Calculated properties

- KBaGaTeO6 in F-43m, cubic: r2SCAN meta-GGA total spin moment 0.00 μB/formula unit
- Cr3SiO8 in Pmmm, orthorhombic: r2SCAN meta-GGA (remark: another spin order may be lower) total spin moment 6.0 μB/formula unit
- PbVF6 in R-3m, rhombohedral: r2SCAN meta-GGA (remark: another spin order may be lower) total spin moment 1.00 μB/formula unit
- Y2Zr3O9 in P-1, triclinic: r2SCAN meta-GGA total spin moment 0.00 μB/formula unit
- Cr5S4 in I4/m: r2SCAN meta-GGA (remark: not the ground state; doubtful) total spin moment 13.26 μB/formula unit
- Fe7Zn in P4/mmm, tetragonal: r2SCAN meta-GGA total spin moment 18.42 μB/formula unit
- Rb2AgNiF6 in Fm-3m: TASK total spin moment 1.00 μB/formula unit
- K2BiPuO6 in Fm-3m, cubic: r2SCAN meta-GGA total spin moment 0.00 μB/formula unit
- Ca3LaAsSe3 in I-43m, cubic: r2SCAN+rVV10 total spin moment 0.00 μB/formula unit
- Al2PbAs2Se in R3m, rhombohedral: r2SCAN meta-GGA total spin moment 0.00 μB/formula unit
- Sr3Ru2NiO9 in Cmcm: PBE+U (remark: another spin order may be lower) total spin moment 6.0 μB/formula unit
- BaMnF4 in Cmc21, orthorhombic: r2SCAN0 (remark: in its own antiferromagnetic order) total spin moment 0.00 μB/formula unit
- YSc3O6 in C2/c, monoclinic: DFT (PBE) total spin moment 0.00 μB/formula unit
- Ti2Fe2Ir2GaGe in P-4m2, tetragonal: r2SCAN meta-GGA total spin moment 0.00 μB/formula unit
- Th2BiTe in P4/mmm, tetragonal: r2SCAN+rVV10 total spin moment 0.00 μB/formula unit
- SrCa2Hf3N6 in C2/m, monoclinic: r2SCAN meta-GGA total spin moment 0.00 μB/formula unit
- CdI2-type GeI2 in P-3m1, trigonal: rev-vdW-DF2 total spin moment 0.00 μB/formula unit
- ZnAl5O8 in F-43m, cubic: DFT (PBEsol) total spin moment 0.00 μB/formula unit
- InBO2 in P21, monoclinic: r2SCAN+rVV10 total spin moment 0.00 μB/formula unit
- La3C2 in R-3m: r2SCAN+D4 total spin moment 0.00 μB/formula unit
- Li4Ti7O16 in Pnnm, orthorhombic: r2SCAN+U total spin moment 0.00 μB/formula unit
- YPd4HgCd in Cmmm, orthorhombic: r2SCAN meta-GGA total spin moment 0.00 μB/formula unit
- Fe2SiSn2 in Cmce, orthorhombic: DFT (PBE) (remark: another spin order may be lower) total spin moment 3.43 μB/formula unit
- Ru2Cu2Co in Immm, orthorhombic: DFT (PBEsol) (remark: another spin order may be lower) total spin moment 0.82 μB/formula unit